DFT results

PET-OMat-S+D3(BJ) (machine-learned potential) predicts that InS (indium(II) sulfide) (R3m, no. 160) has a unit cell volume (hexagonal axes, Z = 6) of 313.9 Å³.

HSE06+D3(BJ) predicts that Ti2SnPtSe8 (P2/m, no. 10) has a conventional cell volume (Z = 1) of 258.1 Å³.

PET-OMat-S (machine-learned potential) gives LaAu4Cd3 (P4/mmm, no. 123) a volume of the unit cell of 193.1 Å³ and a number of formula units Z of 1.

LDA predicts that Pb3SrNb2O9 (P-3m1, no. 164) has a cell volume V (Z = 1) of 225.5 Å³ and a volume per atom of 15.03 Å³.

SOGGA11 gives Sr2ZrHfO6 (C2/m) a unit cell volume (20 atoms) of 284.2 Å³ and a volume per atom of 14.21 Å³.

r2SCAN predicts that Ca2SnIrO6 (P21/c, no. 14) has a unit cell volume of 239.0 Å³ and a number of atoms in the cell of 20.

r2SCAN+rVV10 predicts that ordered Bi2Te2.5S0.5 (R-3m, no. 166) has a unit-cell volume (hexagonal axes, 30 atoms) of 1003 Å³.

r2SCAN+D3(BJ) gives CS2 (Pa-3) a cell volume V (12 atoms) of 315.1 Å³.